Calculated properties

When Mn3Co20B6 (Fm-3m, No. 225) is calculated with r2SCAN+DMFT at 600 K with a fixed double counting, paramagnetic, the DMFT-calculated electronic gap of the paramagnet is 0.0 eV, the largest instantaneous local magnetic moment along one axis from DMFT is 3.51 μ_B and the largest dynamically screened local magnetic moment along a single axis in the paramagnetic phase (DMFT) is 3.25 μ_B.
We ran PBEsol+DMFT at 600 K with a fixed double counting, paramagnetic on TiCr2GaC2 (P6_3/mmc, No. 194) (double counting: fixed, bands: pbesol, kelvin: 600) and found that its DMFT-calculated electronic gap of the paramagnet is 0.0 eV, its correlation-induced mass enhancement calculated with DMFT is 2.09, its DMFT electronic specific heat coefficient per formula unit is 28.1 mJ/(mol K²), its long-time local moment from DMFT is 1.00 μ_B and its DMFT instantaneous local magnetic moment is 2.17 μ_B.
We ran PBEsol+DMFT at 600 K with a fixed double counting, paramagnetic on Co2Sn13 (P-1, No. 2) and found that its DMFT-calculated electronic gap of the paramagnet is 0.0 eV, its correlation-induced mass enhancement calculated with DMFT is 1.09, its DMFT electronic specific heat coefficient per formula unit is 14.8 mJ/(mol K²), its largest instantaneous local magnetic moment along one axis from DMFT is 1.34 μ_B and its largest dynamically screened local magnetic moment along a single axis in the paramagnetic phase (DMFT) is 0.07 μ_B.
When NaYFe2C4 (Amm2, No. 38) (double counting: fixed, bands: r2scan, kelvin: 600) is calculated with r2SCAN+DMFT at 600 K with a fixed double counting, paramagnetic, the DMFT-calculated electronic gap of the paramagnet is 0.0 eV, the largest dynamically screened local magnetic moment along a single axis in the paramagnetic phase (DMFT) is 1.10 μ_B and the largest instantaneous local magnetic moment along one axis from DMFT is 2.01 μ_B.
We ran PBEsol+DMFT at 600 K with a fixed double counting, paramagnetic on YMn4P2 (P4_2/mnm, No. 136) and found that its DMFT-calculated electronic gap of the paramagnet is 0.0 eV, its largest instantaneous local magnetic moment along one axis from DMFT is 2.82 μ_B and its largest dynamically screened local magnetic moment along a single axis in the paramagnetic phase (DMFT) is 2.16 μ_B.
When V2Cr2C3 (C2/m, No. 12) is calculated with PBEsol+DMFT at 600 K with a fixed double counting, paramagnetic, the DMFT-calculated electronic gap of the paramagnet is 0.0 eV, the correlation-induced mass enhancement calculated with DMFT is 1.33, the DMFT electronic specific heat coefficient per formula unit is 17.0 mJ/(mol K²), the DMFT instantaneous local magnetic moment is 1.977 μ_B and the long-time local moment from DMFT is 0.36 μ_B.
When V2SiC (P6_3/mmc, No. 194) is calculated with r2SCAN+DMFT at 600 K with a fixed double counting, paramagnetic, the DMFT-calculated electronic gap of the paramagnet is 0.0 eV, the correlation-induced mass enhancement calculated with DMFT is 1.20, the DMFT instantaneous local magnetic moment is 1.744 μ_B and the long-time local moment from DMFT is 0.10 μ_B.
When MoCrAl2Ge2 (C2, No. 5) (double counting: fixed, bands: pbesol, kelvin: 600) is calculated with PBEsol+DMFT at 600 K with a fixed double counting, paramagnetic, the DMFT-calculated electronic gap of the paramagnet is 0.0 eV, the correlation-induced mass enhancement calculated with DMFT is 2.30, the DMFT electronic specific heat coefficient per formula unit is 35.0 mJ/(mol K²), the largest dynamically screened local magnetic moment along a single axis in the paramagnetic phase (DMFT) is 1.47 μ_B and the largest instantaneous local magnetic moment along one axis from DMFT is 2.45 μ_B.
We ran r2SCAN+DMFT at 600 K with a fixed double counting, paramagnetic on Mn3CuPo4 (P4/nmm, No. 129) (double counting: fixed, kelvin: 600) and found that its DMFT-calculated electronic gap of the paramagnet is 0.0 eV, its largest dynamically screened local magnetic moment along a single axis in the paramagnetic phase (DMFT) is 4.01 μ_B and its largest instantaneous local magnetic moment along one axis from DMFT is 4.09 μ_B.
We ran r2SCAN+DMFT at 600 K with a fixed double counting, paramagnetic on Ti3Mn3N (Fd-3m, No. 227) (double counting: fixed, bands: r2scan, kelvin: 600) and found that its DMFT-calculated electronic gap of the paramagnet is 0.0 eV, its largest dynamically screened local magnetic moment along a single axis in the paramagnetic phase (DMFT) is 0.69 μ_B and its largest instantaneous local magnetic moment along one axis from DMFT is 2.18 μ_B.
We ran PBEsol+DMFT at 600 K with a fixed double counting, paramagnetic on CaCoSi2 (P2_1/m, No. 11) and found that its DMFT-calculated electronic gap of the paramagnet is 0.0 eV, its correlation-induced mass enhancement calculated with DMFT is 1.15, its DMFT electronic specific heat coefficient per formula unit is 3.6 mJ/(mol K²), its largest instantaneous local magnetic moment along one axis from DMFT is 1.33 μ_B and its largest dynamically screened local magnetic moment along a single axis in the paramagnetic phase (DMFT) is 0.08 μ_B.
We ran PBEsol+DMFT at 600 K with a fixed double counting, paramagnetic on Mn2Ir4GaGe (R-3m, No. 166) (double counting: fixed, bands: pbesol, kelvin: 600) and found that its DMFT-calculated electronic gap of the paramagnet is 0.0 eV, its largest dynamically screened local magnetic moment along a single axis in the paramagnetic phase (DMFT) is 3.80 μ_B and its largest instantaneous local magnetic moment along one axis from DMFT is 3.92 μ_B.